When Co2Pd3Fe4 (C2/m, No. 12) is calculated with PET-OMat-S (machine-learned potential), the cell volume is 234.8 Å³ and the number of atoms in the cell is 18.